r2SCAN run on HfN4Ti2 in Pnma finished: E_f = -1.69 eV atom⁻¹